| Crystal | Symmetry | Case | Functional | Remark | Result |
|---|---|---|---|---|---|
| wurtzite AlN | P63mc | Sc on Al's site next to interstitial H | DFT-HSE06 | - | net spin moment (charge +1) 0 μB; net spin moment (charge -1) 0 μB |
| bixbyite indium oxide | - | titanium-magnesium pair (Ti$_{In}$–Mg$_{In}$) | DFT-HSE06 | the host may rearrange around Mg_In–Ti_In(+2) | net spin moment (charge +2) 2 μB |
| tetragonal rutile tin dioxide | - | carbon incorporated on the oxygen sublattice (C$_{O}$) | DFT-HSE06 | C_O(+4) may not be converged; the host may rearrange around C_O(+4) | net spin moment (charge +4) 0 μB |
| magnesium oxide (MgO) | - | vacancy-vacancy pair (V$_{Mg}$–V$_{Mg}$) | DFT-HSE06 | v_Mg–v_Mg(-4) may not be converged | net spin moment (charge -4) 0 μB |